Simulation summary

[a calculation of effective masses (r2SCAN on HSE06's structure, without spin-orbit coupling)] KBiO2 [C2/c]: lowest hole effective mass in any crystal direction = 0.72 m_0, hole effective mass in the heaviest direction = 5.25 m_0, vertical energy spacing from the valence band edge to the next band below = 0.90 eV, smallest splitting between the lowest and next conduction bands near the conduction band minimum = 1.46 eV, minimum splitting between the top two valence bands near the VBM = 0.75 eV
[a calculation of effective masses (r2SCAN on HSE06's structure, without spin-orbit coupling)] trigonal InCd2Li3S4 [P-3m1, No. 164]: lowest hole effective mass in any crystal direction = 0.27 m_0, hole effective mass in the heaviest direction = 3.79 m_0, vertical energy spacing from the valence band edge to the next band below = 0.87 eV, smallest splitting between the lowest and next conduction bands near the conduction band minimum = 0.71 eV, r2SCAN minimum direct VB1–VB2 splitting near the VBM = 0.77 eV
[a calculation of effective masses (r2SCAN on HSE06's structure, without spin-orbit coupling)] orthorhombic GaAgSeS [Pmm2, No. 25]: lowest hole effective mass in any crystal direction = 0.28 m_0, hole effective mass in the heaviest direction = 5.16 m_0, vertical energy spacing from the valence band edge to the next band below = 0.29 eV, smallest splitting between the lowest and next conduction bands near the conduction band minimum = 2.00 eV, minimum splitting between the top two valence bands near the VBM = 0.20 eV, direction-averaged effective mass of electrons or holes, whichever is heavier (r2SCAN) = 0.71 m_0
[a calculation of effective masses (r2SCAN on HSE06's structure, without spin-orbit coupling)] tetragonal Ga2CdSiAs4 [I-42m, No. 121]: lowest hole effective mass in any crystal direction = 0.28 m_0, hole effective mass in the heaviest direction = 0.42 m_0, vertical energy spacing from the valence band edge to the next band below = 0.12 eV, smallest splitting between the lowest and next conduction bands near the conduction band minimum = 0.80 eV, minimum splitting between the top two valence bands near the VBM = 0.04 eV, energy separation between the CBM and the opposite-spin conduction band edge = 0.00 eV
[a calculation of effective masses (r2SCAN on HSE06's structure, without spin-orbit coupling)] Cu3TaTe4 [P-43m]: lowest hole effective mass in any crystal direction = 0.62 m_0, hole effective mass in the heaviest direction = 0.62 m_0, density of states effective mass of holes mdh = 1.40 m_0, vertical energy spacing from the valence band edge to the next band below = 0.00 eV, minimum splitting between the top two valence bands near the VBM = 0.00 eV